triclinic C14H22Cl4N4 [P-1] by r2SCAN+rVV10 => elastic shear modulus 5.4 GPa, Young modulus 14.6 GPa, Poisson's ratio ν 0.35, ρ_calc 1.46 g/cc, modulus of hydrostatic compression 14.0 GPa, A^U 3.6
rhombohedral Hf2MgRh4Zr [R-3m] by r²SCAN => position of the reflectivity dip 540 nm, minimum reflectance of the dip 34 %